{"formula": "Ba₃In₂Sb₄", "sg": "C2/c, #15", "xc": "r2SCAN+rVV10", "unit cell volume [Å³]": 1369, "number of atoms in the cell": 36, "volume per atom [Å³]": 38.04}
{"formula": "LiMnTc2O6", "sg": "R3", "xc": "r2SCAN+U", "unit-cell volume (hexagonal axes) [Å³]": 313.2, "number of atoms in the cell": 30}
{"formula": "GdRhTe", "sg": "P63mc", "xc": "r2SCAN", "cell volume V (Z = 2) [Å³]": 134.1}
{"formula": "Ir2PdZn3", "sg": "P4/mmm", "xc": "r2SCAN", "volume of the conventional unit cell (6 atoms) [Å³]": 81.82}
{"formula": "BiSbF", "sg": "P1̄, #2", "xc": "r2SCAN+rVV10", "unit cell volume (Z = 24) [Å³]": 1764}
{"formula": "CsHO", "sg": "Pnma, #62", "xc": "HSE06", "volume of the unit cell (Z = 4) [Å³]": 232.6}
{"formula": "CuMgAlS3", "sg": "C2221", "xc": "HSE06", "unit cell volume (24 atoms) [Å³]": 480.5, "volume per atom [Å³]": 20.02}
{"formula": "LaMo₃N₅", "sg": "P1, #1", "xc": "r2SCAN", "conventional cell volume (36 atoms) [Å³]": 446.0}
{"formula": "Sr₄Sb₂O", "sg": "I4mm, #107", "xc": "PBEsol", "conventional cell volume [Å³]": 416.0, "number of atoms in the cell": 14, "volume per atom [Å³]": 29.72}
{"formula": "Li7Sn2", "sg": "Cmmm", "xc": "r2SCAN+SOC", "cell volume (Z = 4) [Å³]": 637.1, "volume per atom [Å³]": 17.70}
{"formula": "TaMo₂WN₄", "sg": "Amm2, #38", "xc": "HSE06", "conventional cell volume [Å³]": 161.9, "number of formula units Z": 2}
{"formula": "AuCu₃", "sg": "I4/mmm, #139", "xc": "PET-MAD-S 1.6 (machine-learned potential)", "volume of the conventional unit cell [Å³]": 105.1, "number of atoms in the cell": 8}
{"formula": "TlAcS₄", "sg": "P4/nbm, #125", "xc": "r2SCAN", "cell volume V [Å³]": 322.6, "number of formula units Z": 2, "volume per atom [Å³]": 26.88}
{"formula": "Ag₂B", "sg": "Fm3̄m, #225", "xc": "PET-OMAD-S (machine-learned potential)", "unit-cell volume (12 atoms) [Å³]": 169.3, "volume per atom [Å³]": 14.11}
{"formula": "Mg₂CdY₃Cu₃", "sg": "Amm2, #38", "xc": "HISS", "conventional cell volume [Å³]": 388.7, "number of formula units Z": 2, "volume per atom [Å³]": 21.60}
{"formula": "CoCuCrS₄", "sg": "P222, #16", "xc": "vdW-DF-C09", "volume of the unit cell (Z = 1) [Å³]": 129.9, "volume per atom [Å³]": 18.55}
{"formula": "Y₃ScPt₄", "sg": "P4/mmm, #123", "xc": "PBEsol", "unit cell volume [Å³]": 157.8, "number of formula units Z": 1}
{"formula": "VRuRh₆Ir", "sg": "Cmmm, #65", "xc": "r2SCAN", "unit-cell volume [Å³]": 490.7, "number of formula units Z": 4, "volume per atom [Å³]": 13.63}
{"formula": "ThAg₂P₂", "sg": "P3̄m1, #164", "xc": "r2SCAN", "unit cell volume [Å³]": 105.3, "number of formula units Z": 1, "volume per atom [Å³]": 21.07}
{"formula": "YCuAlP", "sg": "R3m, #160", "xc": "r2SCAN+rVV10", "unit-cell volume (hexagonal axes, Z = 6) [Å³]": 485.0}
{"formula": "ScNi2Pt3", "sg": "Cmmm", "xc": "MACE-MPA-0 (machine-learned potential)", "cell volume V [Å³]": 190.2, "number of formula units Z": 2, "volume per atom [Å³]": 15.85}
{"formula": "Rh₃Zn₂Sb", "sg": "P3̄m1, #164", "xc": "PET-OMAD-S (machine-learned potential)", "volume of the unit cell [Å³]": 85.53, "number of formula units Z": 1, "volume per atom [Å³]": 14.26}
{"formula": "K₂BaSnTe₄", "sg": "I4̄2m, #121", "xc": "r2SCAN+rVV10", "unit cell volume (16 atoms) [Å³]": 588.6, "volume per atom [Å³]": 36.79}
{"formula": "UCo2", "sg": "Fd-3m", "xc": "r2SCAN", "unit cell volume (Z = 8) [Å³]": 326.2, "volume per atom [Å³]": 13.59}